DFT results

1. Ge2Ni2Zn [P-3m1]: r2SCAN unit cell volume (Z = 1) 68.50 Å³, volume per atom 13.70 Å³
2. Al2LiPt [Fm-3m]: PET-OMAD-S (machine-learned potential) cell volume (16 atoms) 220.0 Å³, volume per atom 13.75 Å³
3. InN3Sc2 [P-3m1]: r2SCAN unit cell volume 71.24 Å³, number of atoms in the cell 6
4. O7Sc2Ti2 [Fd-3m]: PET-MAD-S 1.6 (machine-learned potential) cell volume V 943.9 Å³, number of formula units Z 8
5. lithium stannate [Cmc2_1]: PBEsol volume of the unit cell (Z = 4) 286.6 Å³
6. PbMgSnSe3 [Imm2]: AM05 unit-cell volume 312.2 Å³, number of formula units Z 2
7. Ir3PdSi4Sm2 [P-4m2]: PBEsol volume of the unit cell (10 atoms) 169.0 Å³
8. Ir2TiZn [P4/mmm]: PET-OMAD-S (machine-learned potential) volume of the conventional unit cell (4 atoms) 55.58 Å³
9. InGaSb2 [I-42d]: PET-MAD-S 1.6 (machine-learned potential) cell volume V 509.1 Å³, number of formula units Z 4
10. As7Ni12Pr2 [P-6]: PBE unit-cell volume (21 atoms) 299.0 Å³
11. GaAl [R-3m]: PET-OMat-S (machine-learned potential) conventional cell volume (hexagonal axes) 105.3 Å³, number of formula units Z 3, volume per atom 17.55 Å³
12. Ca3Sn [P6_3/mmc]: r2SCAN+SOC unit-cell volume 249.1 Å³, number of formula units Z 2
13. AsTe2 [C2/m]: PET-OMat-S (machine-learned potential) unit cell volume 360.7 Å³, number of formula units Z 4, volume per atom 30.06 Å³
14. fluorite-type PtAl2 [Fm-3m]: HSE06 conventional cell volume 205.9 Å³, number of atoms in the cell 12
15. KRh2B2H [P4/mmm]: r2SCAN cell volume (Z = 2) 180.7 Å³, volume per atom 15.06 Å³
16. NiO10P2V2 [P2_1/c]: r2SCAN+U cell volume 339.0 Å³, number of atoms in the cell 30, volume per atom 11.30 Å³
17. MgSe2 [P63/mmc]: PBEsol volume of the unit cell (Z = 2) 147.1 Å³
18. AlIn2P2Sb [I-4m2]: PET-MAD-S 1.6 (machine-learned potential) conventional cell volume 318.0 Å³, number of atoms in the cell 12
19. indium(III) oxide [C2/m]: PBE (remark: doubtful) unit cell volume 288.9 Å³, number of formula units Z 4
20. Ba5S4Te [I4/m]: PBEsol volume of the conventional unit cell 675.0 Å³, number of formula units Z 2
21. Al3Co2Si [Pn-3m]: PBEsol volume of the conventional unit cell (12 atoms) 168.6 Å³
22. FeLuNiO4 [R3m]: PET-OMat-S (machine-learned potential) cell volume (hexagonal axes, 21 atoms) 258.4 Å³
23. B2NP [P3m1]: PBEsol conventional cell volume 34.76 Å³, number of atoms in the cell 4, volume per atom 8.691 Å³
24. S8SnTiW2 [C2/m]: PET-MAD-S 1.6 (machine-learned potential) cell volume 493.0 Å³, number of atoms in the cell 24, volume per atom 20.54 Å³
25. B2BaO6Pt [R-3]: r2SCAN volume of the conventional unit cell (hexagonal axes, 30 atoms) 375.6 Å³
26. FeNiO3 [R-3]: r2SCAN+U volume of the unit cell (hexagonal axes, 30 atoms) 292.2 Å³
27. BaPbWO6 [P312]: r2SCAN+rVV10 volume of the conventional unit cell 145.9 Å³, number of atoms in the cell 9, volume per atom 16.21 Å³
28. PbMgSiO4 [P1]: PBE unit cell volume (7 atoms) 111.5 Å³, volume per atom 15.93 Å³
29. NaHfAl4 [Pm]: PBEsol unit cell volume (Z = 1) 112.4 Å³, volume per atom 18.73 Å³
30. GaHg3Sr4 [Pmm2]: PET-OMat-S (machine-learned potential) unit cell volume 270.3 Å³, number of formula units Z 1
31. AsB4P2Sb [P-4m2]: GFN1-xTB (tight binding) unit-cell volume 106.6 Å³, number of formula units Z 1
32. Ca4SSe5Sn2 [C2]: PET-OMAD-S (machine-learned potential) unit cell volume 609.5 Å³, number of formula units Z 2